Simulation summary

PBE gives NbNiAl2 (I-4m2) a unit-cell volume (8 atoms) of 118.7 Å³.